Computed values

| crystal | symmetry | functional | result |
|---|---|---|---|
| YAg₁₆Ga₈Al₇Se₃₂ | I4̄, no. 82 | HSEsol | unit cell volume 3126 Å³; number of formula units Z 2 |
| Na₂Ga₂GeSe₆ | Fdd2, no. 43 | r2SCAN+rVV10 | unit cell volume (88 atoms) 2348 Å³; volume per atom 26.68 Å³ |
| YC₆ | Pm3̄m, no. 221 | SevenNet-l3i5 (machine-learned potential) | cell volume V 64.23 Å³; number of formula units Z 1 |
| Bi3O3(PO4) | C2/m | r2SCAN | conventional cell volume (Z = 12) 1938 Å³ |
| CsK₂CuGe₄ | Pnma, no. 62 | r2SCAN | unit cell volume (32 atoms) 946.9 Å³; volume per atom 29.59 Å³ |
| Ti₂Te₃ | R3̄, no. 148 | PBEsol | cell volume (hexagonal axes) 715.0 Å³; number of atoms in the cell 30 |
| Li₄BaPrCr₈ | Ima2, no. 46 | PBE | unit cell volume 967.7 Å³; number of atoms in the cell 56 |
| Pb₂AlTaO₆ | P4/mmm, no. 123 | revTPSS | volume of the unit cell 123.1 Å³; number of atoms in the cell 10 |